Ac<sub>3</sub>Cu<sub>2</sub>GaO<sub>9</sub> (P-3m1) was studied in DFT-HSE06, where its calculated energy gap equals 1.6 eV.

K2TeBr4I2 (C2/m) (-3% biaxial strain in the (010) plane, other dimensions held) was studied in DFT-PBEsol, where its calculated energy gap equals 1.5 eV.

RbTlSe (R3m) was studied in PBE0, where its calculated energy gap equals 2.6 eV.

Within GW (G0W0 from r²SCAN), strontium peroxide (SrO<sub>2</sub>) (Pnma) is found to have a calculated energy gap of 5.6 eV.

Within DFT-HSE06, Li2Ca5F12 (C2/m) is found to have a calculated energy gap of 8.6 eV.

Within DFT-HSE06, CsRbGeCl<sub>4</sub> (I4mm) is found to have a calculated energy gap of 2.3 eV.

RuNi2Al3 (P-3m1) was studied in HSEsol, where its calculated energy gap equals 0.0 eV.

Within DFT-HSE06, AgFeP2O7 (P21/c) is found to have a calculated energy gap of 3.4 eV.